PBEsol run on B2NP (space group Pmc21) finished: polycrystalline P-wave velocity = 12.77 km/s, polycrystalline transverse sound velocity = 8.225 km/s, Debye temperature derived from elastic moduli = 1313 K
PET-OMAD-S (machine-learned potential) run on Ag3VTe4 (space group P-43m, No. 215) finished: polycrystalline P-wave velocity = 1.850 km/s, polycrystalline transverse sound velocity = 0.861 km/s, Debye temperature derived from elastic moduli = 90.94 K